{"formula": "ordered Hf0.75Ti0.25O2", "sg": "P-1", "case": "vacancy on the O sublattice, Wyckoff position 2i (0.43, 0.66, 0.92)", "xc": "r²SCAN with HSE06 band edges", "remark": "further charges may be stable", "zero-phonon transition energy for hole capture by the q = +1 defect [eV]": 3.70, "Franck-Condon shift dFC for capture of a hole by a center of charge +1 [eV]": 1.26, "average phonon energy ⟨ħω⟩ for hole trapping at a defect of charge +1 [meV]": 44, "Huang–Rhys factor S (lower bound, hole capture, q = +1)": 28.8, "PL peak position for radiative hole capture by the +1 charge state [eV]": 2.44}
{"formula": "BCl2O3RbZn2", "sg": "R32", "case": "substitutional Be on the B site", "xc": "r²SCAN with HSE06 band edges", "remark": "further charges may be stable", "zero-phonon line for electron capture in charge state 0 [eV]": 3.50, "lattice relaxation energy for electron capture by the 0 charge state [eV]": 0.97, "average phonon energy ⟨ħω⟩ for electron trapping at a defect of charge 0 [meV]": 76, "classical electron capture barrier for charge state 0 [eV]": 1.66, "free-to-bound emission peak (radiative electron capture, initial q = 0) [eV]": 2.54, "300 K emission peak width (FWHM) for capture of a CBM electron by the 0 charge state [eV]": 0.67}
{"formula": "KLaNaNbO5", "sg": "P4/nmm", "case": "substitutional N on the O site, Wyckoff 2c, x = 0.25, y = 0.25, z = 0.97", "xc": "r²SCAN with HSE06 band edges", "zero-phonon line for electron capture in charge state 0 [eV]": 3.24, "lattice relaxation energy for electron capture by the 0 charge state [eV]": 1.11, "average phonon energy ⟨ħω⟩ for electron trapping at a defect of charge 0 [meV]": 68, "Huang–Rhys factor S (lower bound, electron capture, q = 0)": 16.4, "classical electron capture barrier for charge state 0 [eV]": 1.02, "free-to-bound emission peak (radiative electron capture, initial q = 0) [eV]": 2.13}
{"formula": "CaO4Zn3", "sg": "Cm", "case": "substitutional Li on the Ca site", "xc": "r²SCAN with HSE06 band edges", "zero-phonon line for electron capture in charge state 0 [eV]": 1.79, "lattice relaxation energy for electron capture by the 0 charge state [eV]": 0.84, "average phonon energy ⟨ħω⟩ for electron trapping at a defect of charge 0 [meV]": 52, "Huang–Rhys factor S (lower bound, electron capture, q = 0)": 16.1, "classical electron capture barrier for charge state 0 [eV]": 0.27, "free-to-bound emission peak (radiative electron capture, initial q = 0) [eV]": 0.95}
{"formula": "ordered Cd0.5Zn0.5Te", "sg": "R3m", "case": "vacancy on the Te sublattice, 3a position with (x, y, z) = (0, 0, 0.62)", "xc": "r²SCAN+rVV10 with HSE06 band edges", "zero-phonon transition energy for hole capture by the q = -2 defect [eV]": 1.38, "Franck-Condon shift dFC for capture of a hole by a center of charge -2 [eV]": 0.17, "average phonon energy ⟨ħω⟩ for hole trapping at a defect of charge -2 [meV]": 17, "crossing-point barrier for nonradiative multiphonon hole capture by the center in charge state -2 [eV]": 2.15, "PL peak position for radiative hole capture by the -2 charge state [eV]": 1.21, "emission bandwidth at 300 K for hole capture by a center of charge -2 [eV]": 0.22}
{"formula": "H4K2Mg", "sg": "I4/mmm", "case": "vacancy on the H sublattice, site multiplicity 4, Wyckoff letter e, coordinates 0 0 0.15", "xc": "r²SCAN with HSE06 band edges", "zero-phonon transition energy for hole capture by the q = 0 defect [eV]": 2.70, "Franck-Condon shift dFC for capture of a hole by a center of charge 0 [eV]": 0.77, "average phonon energy ⟨ħω⟩ for hole trapping at a defect of charge 0 [meV]": 93, "Huang–Rhys factor S (lower bound, hole capture, q = 0)": 8.3, "crossing-point barrier for nonradiative multiphonon hole capture by the center in charge state 0 [eV]": 1.19, "PL peak position for radiative hole capture by the 0 charge state [eV]": 1.92}
{"formula": "Cu3STe3V", "sg": "R3m", "case": "vacancy on the S sublattice", "xc": "r²SCAN with HSE06 band edges", "zero-phonon line for electron capture in charge state +1 [eV]": 0.56, "lattice relaxation energy for electron capture by the +1 charge state [eV]": 0.31, "average phonon energy ⟨ħω⟩ for electron trapping at a defect of charge +1 [meV]": 12, "classical electron capture barrier for charge state +1 [eV]": 0.05}
{"formula": "chalcopyrite magnesium germanium diarsenide", "case": "interstitial Ge", "xc": "r²SCAN with HSE06 band edges", "remark": "further charges may be stable", "zero-phonon line for electron capture in charge state +2 [eV]": 0.76, "lattice relaxation energy for electron capture by the +2 charge state [eV]": 0.33, "average phonon energy ⟨ħω⟩ for electron trapping at a defect of charge +2 [meV]": 12, "Huang–Rhys factor S (lower bound, electron capture, q = +2)": 27.3, "classical electron capture barrier for charge state +2 [eV]": 0.14, "free-to-bound emission peak (radiative electron capture, initial q = +2) [eV]": 0.43}
{"formula": "10H-zinc monosulfide", "case": "interstitial S", "xc": "r²SCAN with HSE06 band edges", "zero-phonon line for electron capture in charge state +1 [eV]": 2.69, "lattice relaxation energy for electron capture by the +1 charge state [eV]": 0.45, "average phonon energy ⟨ħω⟩ for electron trapping at a defect of charge +1 [meV]": 38, "Huang–Rhys factor S (lower bound, electron capture, q = +1)": 11.8, "classical electron capture barrier for charge state +1 [eV]": 2.79, "free-to-bound emission peak (radiative electron capture, initial q = +1) [eV]": 2.24}
{"formula": "Ca5MgTe6", "sg": "C2/m", "case": "interstitial Te", "xc": "r²SCAN+rVV10 with HSE06 band edges", "remark": "further charges may be stable", "zero-phonon line for electron capture in charge state +1 [eV]": 1.90, "lattice relaxation energy for electron capture by the +1 charge state [eV]": 0.57, "free-to-bound emission peak (radiative electron capture, initial q = +1) [eV]": 1.33, "300 K emission peak width (FWHM) for capture of a CBM electron by the +1 charge state [eV]": 0.41}
{"formula": "ilmenite-type magnesium titanium trioxide", "case": "substitutional Pm on the Mg site", "xc": "r²SCAN with HSE06 band edges", "remark": "further charges may be stable", "zero-phonon transition energy for hole capture by the q = 0 defect [eV]": 4.21, "Franck-Condon shift dFC for capture of a hole by a center of charge 0 [eV]": 0.98, "average phonon energy ⟨ħω⟩ for hole trapping at a defect of charge 0 [meV]": 72, "Huang–Rhys factor S (lower bound, hole capture, q = 0)": 13.6, "crossing-point barrier for nonradiative multiphonon hole capture by the center in charge state 0 [eV]": 2.64, "PL peak position for radiative hole capture by the 0 charge state [eV]": 3.22}
{"formula": "quartz-type germanium(IV) oxide", "case": "substitutional Ga on the Ge site", "xc": "hybrid DFT (HSE06)", "zero-phonon line for electron capture in charge state 0 [eV]": 3.99, "lattice relaxation energy for electron capture by the 0 charge state [eV]": 1.39, "average phonon energy ⟨ħω⟩ for electron trapping at a defect of charge 0 [meV]": 59, "Huang–Rhys factor S (lower bound, electron capture, q = 0)": 23.6, "classical electron capture barrier for charge state 0 [eV]": 1.21, "free-to-bound emission peak (radiative electron capture, initial q = 0) [eV]": 2.59}
{"formula": "AgAlCd2Te4", "sg": "I-42m", "case": "substitutional Si on the Al site", "xc": "r²SCAN+rVV10 with HSE06 band edges", "zero-phonon transition energy for hole capture by the q = 0 defect [eV]": 1.50, "Franck-Condon shift dFC for capture of a hole by a center of charge 0 [eV]": 0.29, "average phonon energy ⟨ħω⟩ for hole trapping at a defect of charge 0 [meV]": 16, "Huang–Rhys factor S (lower bound, hole capture, q = 0)": 18.2, "crossing-point barrier for nonradiative multiphonon hole capture by the center in charge state 0 [eV]": 1.26, "PL peak position for radiative hole capture by the 0 charge state [eV]": 1.21}
{"formula": "AsCa4OP", "sg": "I4mm", "case": "substitutional Co on the Ca site, at (0, 0.5, 0.17) on the 4b Wyckoff position", "xc": "r²SCAN with HSE06 band edges", "remark": "further charges may be stable", "zero-phonon line for electron capture in charge state 0 [eV]": 1.05, "lattice relaxation energy for electron capture by the 0 charge state [eV]": 0.49, "average phonon energy ⟨ħω⟩ for electron trapping at a defect of charge 0 [meV]": 38, "Huang–Rhys factor S (lower bound, electron capture, q = 0)": 12.8, "classical electron capture barrier for charge state 0 [eV]": 0.16, "free-to-bound emission peak (radiative electron capture, initial q = 0) [eV]": 0.56}
{"formula": "pyrochlore-type scandium pyrosilicate", "case": "substitutional Ce on the Sc site", "xc": "r²SCAN with HSE06 band edges", "zero-phonon transition energy for hole capture by the q = 0 defect [eV]": 3.30, "average phonon energy ⟨ħω⟩ for hole trapping at a defect of charge 0 [meV]": 83, "PL peak position for radiative hole capture by the 0 charge state [eV]": 2.36}
{"formula": "cubic yttrium sesquioxide", "sg": "Ia-3", "case": "substitutional Mn on the Y site, 8a position with (x, y, z) = (0, 0, 0)", "xc": "r²SCAN with HSE06 band edges", "zero-phonon transition energy for hole capture by the q = -1 defect [eV]": 3.06, "Franck-Condon shift dFC for capture of a hole by a center of charge -1 [eV]": 1.38, "average phonon energy ⟨ħω⟩ for hole trapping at a defect of charge -1 [meV]": 44, "Huang–Rhys factor S (lower bound, hole capture, q = -1)": 31.5, "crossing-point barrier for nonradiative multiphonon hole capture by the center in charge state -1 [eV]": 0.50, "PL peak position for radiative hole capture by the -1 charge state [eV]": 1.67}